Q: What does r²SCAN give for LaAl(BO3)2 (space group R-3) (absolute temperature 600 K)?
A: The median free path ℓ of the phonons that carry heat is 3.4 nm, the median heat-carrier speed is 3.2 km s⁻¹ and the median phonon scattering time for heat-carrying modes is 1.5 ps.

Q: What does r²SCAN give for Ni3IrPt4 (space group I4/mmm)?
A: The rigidity modulus is 108 GPa, the E is 284 GPa, the Poisson coefficient is 0.31, the mass density is 17.6 g/cm3, the bulk modulus −V(∂P/∂V) is 250 GPa and the A^U is 0.39.

Task: estimate the r2SCAN+rVV10 result for Pm-3m YbHg(110) on P-4m2 InGaSb2(112) [zincblende (110)].
Answer: minimum interfacial distance 2.88 Å and interface dipole potential step ΔV -1.03 eV

Q: What does r²SCAN give for Y2BiSb (space group R-3m)?
A: The maximum phonon energy is 22 meV.

Q: What does r²SCAN give for LaIrCuZn (space group R3m)?
A: The atomic volume is 20 A^3/atom.

Q: What does r2SCAN+rVV10 give for Cmcm ScGe2(021) on Pnma Sn2S3(101)?
A: The minimum interfacial distance is 2.87 Å and the interface dipole potential step ΔV is 0.19 eV.

Q: What does r2SCAN+rVV10 give for GeSiSe3 (space group C2/m) (absolute temperature 300 K)?
A: The force from third-order IFCs as % of that from second-order IFCs at classical thermal displacements is 17, the percentage share of four-phonon interactions in the scattering of heat-conducting phonons is 10 and the off-diagonal contribution to lattice thermal conductivity in percent is 2.

Task: estimate the r2SCAN+rVV10 result for amorphous Si52B34Mg14 oxide (remark: a learned potential made the glass).
Answer: specific heat capacity in the harmonic approximation at 100 K 0.296 kJ/(kg K), specific heat capacity in the harmonic approximation at 150 K 0.454 kJ/(kg K), specific heat capacity in the harmonic approximation at 200 K 0.588 kJ/(kg K), specific heat capacity in the harmonic approximation at 250 K 0.702 kJ/(kg K), specific heat capacity in the harmonic approximation at 300 K 0.798 kJ/(kg K) and specific heat capacity in the harmonic approximation at 400 K 0.948 kJ/(kg K)

Task: estimate the r²SCAN result for Ca2PtSi3 (space group P6/mmm).
Answer: lightness (L*) 69, colour parameter a* -5, b* coordinate in CIELAB colour space -4 and C* 6

Q: What does r2SCAN+rVV10 give for Cs2USe2Br2 (space group I4/mmm)?
A: The ab-plane effective electron mass is 1.4 mₑ.

Q: What does r2SCAN+rVV10 with HSE06 band edges give for interstitial H in Bi6WO12 (space group R-3)?
A: The (1+/1-) thermodynamic transition level above the valence band edge is 2.76 eV and the (1+/1-) thermodynamic transition level below the conduction band edge is 0.57 eV.

Task: estimate the r²SCAN result for Ti2V3Si4 (space group P21/c).
Answer: unscreened plasma energy of the conduction electrons 2.78 eV, lowest bare plasma energy over all polarisations 2.60 eV, position of the lowest plasmon resonance 19.73 eV, solar absorptance α_s (opaque) 45 %, visible light transmission (VLT) through a 10 nm film 27 % and spectral width of the hyperbolic regime 0.00 eV

Q: What does r2SCAN+rVV10 give for Ag(100) on a 4H SiC(10-10) substrate (remark: this method failed a lab check: work of separation)?
A: The separation work is 2.11 J m⁻².

Q: What does r2SCAN with HSE06 band edges give for interstitial H in Ca11Al14O32 (space group C2) (in the growth that favours it most)?
A: The formation energy for E_F in the middle of the band gap is -0.27 eV.

Q: What does r2SCAN+rVV10 give for CuSn2Sb3 (space group Cc)?
A: The rigidity modulus is 23.9 GPa, the E is 62.0 GPa, the Poisson coefficient is 0.30, the mass density is 5.90 g/cm3, the bulk modulus −V(∂P/∂V) is 51.8 GPa and the A^U is 0.52.

Task: estimate the r²SCAN result for Ta7B2C6 (space group P-3m1).
Answer: atomic volume 11 A^3/atom